Calculated properties

1. BaHf0.25Ti0.75O3/PbHf0.25Ti0.75O3 on PbHf0.25Ti0.75O3(001): a dielectric-dependent hybrid+SOC VBO (BaHf₀.₂₅Ti₀.₇₅O₃ − PbHf₀.₂₅Ti₀.₇₅O₃) -0.975 eV, theoretical band gap E_g of BaHf₀.₂₅Ti₀.₇₅O₃ 3.470 eV, theoretical band gap E_g of PbHf₀.₂₅Ti₀.₇₅O₃ 2.509 eV
2. YLuO₃–PbSnO₃ heterointerface, strained to LaLuO₃ (001): a dielectric-dependent hybrid+SOC VBO (YLuO₃ − PbSnO₃) -0.134 eV, theoretical band gap E_g of YLuO₃ 6.034 eV, theoretical band gap E_g of PbSnO₃ 2.843 eV
3. AgTaO₃–NaSbO₃ heterointerface, strained to LSAT (001): a dielectric-dependent hybrid+SOC VBO (AgTaO₃ − NaSbO₃) 1.64 eV, theoretical band gap E_g of AgTaO₃ 3.07 eV, theoretical band gap E_g of NaSbO₃ 3.63 eV
4. β-Al0.75Ga1.25O3/β-Ga2O3 on β-Al1.25In0.5Ga0.25O3(001): a dielectric-dependent hybrid+SOC (remark: this method failed a lab check: barrier for holes) VBO (β-Al₀.₇₅Ga₁.₂₅O₃ − β-Ga₂O₃) -0.0208 eV